Within r²SCAN shifted to the HSE06 gap, Li<sub>2</sub>CeHgSe<sub>4</sub> (No. 10) is found to have a theoretical E<sub>onset</sub> − E<sub>g</sub> of 0.14 eV, an E<sub>onset</sub> (direct absorption, α = 10/μm) of 1.44 eV, an absorption coefficient at 589 nm from direct transitions of 10 per μm and an ideal solar cell efficiency for a 0.5 μm thick absorber with direct absorption only of 27.0 %. Sn on V's site in ilmenite-type CuVO3 (R-3) was studied in r²SCAN, against HSE06's band edges, where its acceptor level above the VBM equals 0.20 eV and its trap depth of the deepest defect level, relative to the nearest band edge equals 0.20 eV. Within DFT-r2SCAN, Hf<sub>2</sub>N<sub>2</sub>S (No. 71) is found to have a low-frequency dielectric constant of 25.9. Cs2Cu2CrTe4 (C2/m) was studied in r²SCAN+rVV10, where its Cu 3d PDOS at E<sub>F</sub> (states/eV/Cu atom) equals 0.28, its Cr 3d PDOS at E<sub>F</sub> (states/eV/Cr atom) equals 0.071, its Te 5s PDOS at E<sub>F</sub> (states/eV/Te atom) equals 0.004 and its Te 5p PDOS at E<sub>F</sub> (states/eV/Te atom) equals 0.47. Y<sub>2</sub>MnFeO<sub>6</sub> (No. 14) was studied in Boltzmann equation in r²SCAN+U (remark: without scattering by spins), where its κ<sub>L</sub>,max/κ<sub>L</sub>,min at room temperature from the r²SCAN+U phonon BTE equals 1.48, its κ<sub>lat</sub> along the lowest-conductivity axis (T = 300 K, BTE, r²SCAN+U) equals 3.55 W/mK and its average κ<sub>lat</sub> (r2SCAN+U, 300 K) equals 4.34 W/mK. Within DFT-r2SCAN, the 57Fe Mössbauer spectrum of MgFeNpO6 (P-31c) is found to have a Fe isomer shift relative to α-Fe of 0.55 mm/s, a quadrupole splitting (QS) at the Fe site of -0.01 mm/s, a Fe-site V<sub>zz</sub> of -0.057 ×10²¹ V/m², a Fe quadrupolar asymmetry parameter η<sub>Q</sub> of 0.85 and a Fe spin moment within the atomic sphere of 3.93 μ_B. CoNi<sub>3</sub>Al<sub>2</sub> (No. 10) was studied in DFT-PBEsol, where its formation enthalpy equals -0.41 eV atom⁻¹. Within MACE-MPA-0 (machine-learned potential), Pb2SnNbO6 (P4/mmm) (remark: without LO-TO splitting) is found to have a maximum zone-center phonon frequency (no LO-TO splitting) of 586 1/cm. ZnBe<sub>2</sub>S<sub>3</sub> (No. 119) was studied in r²SCAN+rVV10, where its V/N equals 15.9 A^3/atom. PtGa2 on CdZnTe2(001) was studied in r²SCAN with HSE06 band edges (remark: this method failed a lab check: a barrier's change between two contacts on one III–V crystal; this method failed a lab check: a barrier's change between two nitrides or other such compounds on Si or Ge), where its Schottky barrier to the conduction band equals 0.72 eV and its Schottky barrier to the valence band equals 0.76 eV. Within DFT-r2SCAN, the (1 1 -2) surface of Ba<sub>3</sub>PdIn<sub>2</sub> (No. 15) is found to have a work function φ of 2.70 eV. Within DFT-r2SCAN, Mg<sub>2</sub>Rh<sub>12</sub>B<sub>7</sub> (No. 174) is found to have an unscreened Drude plasma energy of 2.21 eV, a smallest principal Drude plasma energy ħω_p of 2.09 eV, a lowest volume plasmon energy E<sub>p</sub> of 16.85 eV, a −Re(ε)/Im(ε) at a wavelength of 633 nm of 0.08, an α<sub>s</sub> (opaque sample) of 40 % and a daylight transmission at 10 nm thickness of 21 %. MnAlO<sub>4</sub> (No. 109) was studied in r²SCAN+U, where its relative change in magnetic moment per unit volumetric strain, (dM/M)/(dV/V) equals 0.99 and its bulk modulus equals 221 GPa. Within r²SCAN + SOC, conduction-band electrons in ordered Hg<sub>0.5</sub>Cd<sub>0.5</sub>Te (No. 8) (remark: The undoped crystal's own electrons and holes change the coefficient by 10 μV/K or more up to 10¹⁸ per cm³ at 600 K and up to 10¹⁸ at 900 K, and the second set's often at heavier doping and lower temperature too. Those values hang on the gap, and on giving electrons and holes the same relaxation time. r2SCAN usually makes a gap too narrow. HSE06 gives these bands a gap of 0.46 eV) is found to have a Seebeck coefficient at room temperature and a carrier concentration of 1e+18 cm⁻³ of -82 μV/K and a Seebeck coefficient at room temperature and a carrier concentration of 1e+19 cm⁻³ of -39 μV/K. Within DFT-r2SCAN, TiMo<sub>2</sub>Co (No. 44) is found to have a V/N of 14.6 A^3/atom. Within DFT-r2SCAN, the (1 0 0) surface of Ta<sub>3</sub>Si<sub>2</sub> (No. 127) (Ta termination above Si) is found to have a work function φ of 3.52 eV. Tl<sub>2</sub>MnGeTe<sub>4</sub> (No. 121) was studied in r²SCAN+rVV10, where its VB1–VB2 splitting in the spin channel of the VBM equals 0.13 eV. PtLi<sub>7</sub> (No. 225) (+2% biaxial strain in the (001) plane) was studied in DFT-r2SCAN (remark: doubtful), where its V/N equals 15.5 A^3/atom. Zn<sub>2</sub>AlCr<sub>3</sub>Se<sub>8</sub> (No. 166) (at 300 K) was studied in DFT-r2SCAN, where its κ<sub>L</sub> along a equals 12 W/mK, its lattice thermal conductivity along [010] equals 12 W/mK and its lattice thermal conductivity along [001] equals 11 W/mK. PbSe (No. 139) was studied in rev-vdW-DF2, where its bulk modulus equals 50 GPa. Measurements on PbSe (cubic, Fm-3m) find a bulk modulus of 54 GPa (from single-crystal elastic constants). Mg2HgZnSe4 (P-4m2) was studied in DFT-PBEsol, where its theoretical direct band gap equals 1.002 eV. Within DD-r²SCANH, Ba4AsBr5 (Immm) is found to have a theoretical energy gap of 3.23 eV. Ca2Mg3Zn (R-3m) was studied in DFT-r2SCAN, where its interband contribution to ε<sub>2</sub> at 3 eV equals 4.5 and its interband contribution to ε<sub>2</sub> at 5 eV equals 3.1. Within DFT-r2SCAN, Ce2TiReN6 (P21/c) is found to have an ω<sub>p</sub> of 2.57 eV, a Fermi velocity v<sub>F</sub> (rms) of 2.84 ×10⁵ m/s, a ρ<sub>0λ</sub> product of 22.7 ×10⁻¹⁶ Ω m², a ħω_p,min of 2.30 eV, a maximum Drude plasma frequency of 2.79 eV and a resistivity × MFP along the best axis of 20.4 ×10⁻¹⁶ Ω m². Within DFT-r2SCAN, Sr<sub>2</sub>CaPd<sub>2</sub> (No. 127) is found to have an absolute value of the nuclear quadrupole coupling constant of calcium of 2.08 MHz, a highest-frequency Ca NQR line of 0.446 MHz, a Pd-site V<sub>zz</sub> of -6.77 ×10²¹ V/m², a Pd quadrupolar asymmetry parameter η<sub>Q</sub> of 0.03, an absolute value of the nuclear quadrupole coupling constant of palladium of 108 MHz and a highest-frequency Pd NQR line of 32.4 MHz. Within r²SCAN shifted to the HSE06 gap, Sr<sub>2</sub>CuAgP<sub>2</sub> (No. 187) is found to have a theoretical E<sub>onset</sub> − E<sub>g</sub> of 0.51 eV, an absorption coefficient at 589 nm from direct transitions of 9.7 per μm and an ideal solar cell efficiency for a 0.5 μm thick absorber with direct absorption only of 13.0 %. AgCuSe (No. 63) was studied in DFT-r2SCAN (remark: without LO-TO splitting), where its maximum zone-center phonon frequency (no LO-TO splitting) equals 218 1/cm. Li<sub>2</sub>MgGeS<sub>4</sub> (No. 31) was studied in DFT-r2SCAN, where its energy spacing of the two uppermost valence bands equals 0.01 eV. CaNi3ZnAl (P2/m) was studied in DFT-r2SCAN, where its average QTAIM charge of Ca equals 1.36 e, its average QTAIM charge of Ni equals -0.86 e, its average QTAIM charge of Zn equals -0.29 e and its average QTAIM charge of Al equals 1.51 e. Li2Sc2Au2InAl (P-4m2) was studied in DFT-r2SCAN, where its energy above the ground-state hull equals 0.0 meV atom⁻¹, its E<sub>coh</sub> per atom equals 3.70 eV atom⁻¹, its mass density equals 7.72 g/cm^3 and its DFT+SOC formation energy equals -0.723 eV atom⁻¹. NdPtSb (No. 186) was studied in DFT-r2SCAN, where its small-sphere absorption in water over the 400–700 nm range equals 16 μm²/μm³ and its small-sphere absorption in water over the 700–1350 nm range equals 3.4 μm²/μm³. Within DFT-r2SCAN, La<sub>2</sub>Ni<sub>3</sub>IrSb<sub>4</sub> (No. 115) is found to have a La 5d PDOS at E<sub>F</sub> (states/eV/La atom) of 0.43, a La 4f PDOS at E<sub>F</sub> (states/eV/La atom) of 0.085, a Ni 3d PDOS at E<sub>F</sub> (states/eV/Ni atom) of 0.49, an Ir 5d PDOS at E<sub>F</sub> (states/eV/Ir atom) of 1.07, a Sb 5s PDOS at E<sub>F</sub> (states/eV/Sb atom) of 0.037 and a Sb 5p PDOS at E<sub>F</sub> (states/eV/Sb atom) of 0.26.